{"formula": "NpFeRbN₃", "sg": "P1̄", "xc": "r2SCAN meta-GGA", "Rb 4p orbital occupancy per atom": 6.0, "centre of gravity of the occupied Rb 4p states with respect to the top of the valence band [eV]": -12.13, "Fe 3d orbital occupancy per atom": 6.2, "centre of gravity of the occupied Fe 3d states with respect to the top of the valence band [eV]": -3.66, "Np 6d orbital occupancy per atom": 1.8, "centre of gravity of the occupied Np 6d states with respect to the top of the valence band [eV]": -3.75}
{"formula": "D024 Pt₃Zr", "xc": "r2SCAN meta-GGA", "remark": "metallic, and in good metals electrons carry most of the heat", "bulk-to-shear modulus ratio": 2.23, "P-wave velocity V_P [km s⁻¹]": 4.73, "shear wave velocity [km s⁻¹]": 2.51, "mean sound velocity v_m [km s⁻¹]": 2.80, "T_D [K]": 329, "minimum lattice contribution to the thermal conductivity [W/(m·K)]": 0.84}
{"formula": "W₃Ti", "sg": "P4/mmm", "xc": "r2SCAN meta-GGA", "DOS at E_F [per eV per atom]": 0.85}
{"formula": "Y3Mg3PtCuAl", "sg": "P-6", "xc": "r2SCAN meta-GGA", "atomic volume [Å^3/atom]": 22}
{"formula": "C12H10Br2FeN2O6", "sg": "P21/c", "xc": "r2SCAN+rVV10", "in-plane conduction-band effective mass [mₑ]": 6.1, "electron effective mass m_n* (density of states) [mₑ]": 4.7, "N_C (300 K) [per cm³]": 2.5e+20, "separation between the lowest conduction band and the next one of the same spin [eV]": 0.00, "energy separation to the opposite-spin conduction band minimum [eV]": 0.08, "in-plane hole effective mass [mₑ]": 40}
{"formula": "Sc₂Sr₃O₅S", "sg": "P4/mmm", "case": "(001) plane strained biaxially by +0.75%", "xc": "r2SCAN meta-GGA", "wavenumber of the lowest-lying optical phonon at the Brillouin zone centre (negative if imaginary) [cm-1]": 20.63, "direction-averaged optical dielectric constant": 4.200, "orientationally averaged refractive index in the long-wavelength limit": 2.049, "signed birefringence (n_ε − n_ω)": -0.007}
{"formula": "HfNiIr2", "sg": "P4/mmm", "xc": "r2SCAN meta-GGA", "single-crystal elastic constant C11 [GPa]": 406, "single-crystal elastic constant C12 [GPa]": 170, "single-crystal elastic constant C13 [GPa]": 207, "single-crystal elastic constant C33 [GPa]": 383, "single-crystal elastic constant C44 [GPa]": 170, "single-crystal elastic constant C66 [GPa]": 179}
{"formula": "FeNaN", "sg": "P2₁/c", "xc": "r2SCAN meta-GGA", "energy above the convex hull [meV/atom]": 0.0, "crystal binding energy relative to isolated atoms [eV per atom]": 3.73, "crystallographic density D_x [g/cm^3]": 3.65}
{"formula": "CaMn2O4-type Mn₃O₄", "xc": "r2SCAN+U", "crystallographic density D_x [g/cm^3]": 5.32, "energy above the lowest-energy combination of other phases [meV/atom]": 42, "experimental value": "Mn3O4 (hausmannite, I41/amd): density = 4.7 g/cm³"}
{"formula": "BiBa₃Sb", "sg": "P2₁/c", "xc": "r2SCAN+rVV10", "Ba–Sb nearest-neighbor distance [Å]": 3.36, "Ba–Bi nearest-neighbor distance [Å]": 3.55}
{"formula": "Ag2BeSnSe4", "sg": "I-4", "xc": "r2SCAN+rVV10", "single-crystal elastic constant C16 [GPa]": -0.4}
{"formula": "ordered Mg₀.₂₅Zn₀.₇₅O", "sg": "Pmn2₁", "case": "conduction-band electrons", "xc": "r2SCAN+SOC", "S at carrier concentration 1e+18 cm⁻³ and T = 900 K [μV K⁻¹]": -468, "S at carrier concentration 1e+19 cm⁻³ and T = 900 K [μV K⁻¹]": -274, "S at carrier concentration 1e+20 cm⁻³ and T = 900 K [μV K⁻¹]": -109}
{"formula": "V₂ZnBa₂O₈", "sg": "P2₁/c", "case": "with r2SCAN cell and atomic positions", "xc": "LC-ωPBE", "calculated band gap [eV]": 10.7}
{"formula": "TiCu₂Rb₂S₄", "sg": "P4₂/mcm", "xc": "r2SCAN meta-GGA", "mean Rb on-site force constant [N/m]": 29, "mean Cu on-site force constant [N/m]": 66, "mean Ti on-site force constant [N/m]": 319, "mean S on-site force constant [N/m]": 130}
{"formula": "SnNiTeO₆", "sg": "P3̄1c", "xc": "r2SCAN+U", "energy above the convex hull [meV/atom]": 94, "crystallographic density D_x [g/cm^3]": 6.45, "E_form (SOC) [eV per atom]": -1.388}
{"formula": "SnPt₃La₄", "sg": "Pmm2", "xc": "r2SCAN meta-GGA", "unscreened Drude plasma energy [eV]": 3.43, "smallest principal Drude plasma energy ħω_p [eV]": 1.71, "energy of the lowest plasmon mode [eV]": 11.82, "percentage of solar radiation absorbed by an opaque slab [%]": 47, "VLT (10 nm film) [%]": 31, "width of the hyperbolic region [eV]": 0.00}
{"formula": "TiO₂(112) [I4₁/amd] deposited on cubic SrTe(100)", "xc": "r2SCAN+rVV10", "work of separation [J m⁻²]": 0.46, "shortest film–substrate distance [Å]": 2.39, "interfacial dipole [eV]": 1.02}
{"formula": "BaCaF4", "sg": "P4/mmm", "xc": "r2SCAN meta-GGA", "high-frequency dielectric constant ε_∞": 2.26, "ionic part of the relative permittivity": 6.44, "optical index n": 1.50, "double refraction": 0.009, "R (below E_g)": 0.040, "electronic contribution to the polarizability [Å³ per formula unit]": 6.98}
{"formula": "C₁₄H₂₁N₃OS", "sg": "P1̄", "xc": "r2SCAN+rVV10", "effective mass of holes at 19° to the bc-plane normal [mₑ]": 5.3, "hole effective mass at 16° from the b axis [mₑ]": 7.9}
{"formula": "Sn₂AuCu₂Ag", "sg": "I4mm", "case": "shear strain of +3.6% between the [110] and [001] directions", "xc": "PET-OMat-S (machine-learned potential)", "remark": "doubtful: the result may have an error that comes from the set-up or the analysis", "wavenumber of the lowest-lying optical phonon at the Brillouin zone centre (negative if imaginary) [cm-1]": 46.76}
{"formula": "Pb₃P₂O₈", "sg": "C2/c", "xc": "r2SCAN meta-GGA", "mean Pb on-site force constant [N/m]": 99, "mean P on-site force constant [N/m]": 947, "mean O on-site force constant [N/m]": 294}
{"formula": "MoLa₂O₅", "sg": "I4/m", "xc": "r2SCAN+U", "single-crystal elastic constant C16 [GPa]": -21.1}
{"formula": "CaAgGa", "sg": "Imm2", "xc": "r2SCAN meta-GGA", "imaginary part of the dielectric constant due to interband transitions at 3 eV": 7.8, "imaginary part of the dielectric constant due to interband transitions at 5 eV": 4.6}
{"formula": "C₄H₁₀", "sg": "P2₁/c", "case": "(001) plane strained biaxially by -3.6%", "xc": "rVV10", "calculated lowest direct bandgap [eV]": 6.913}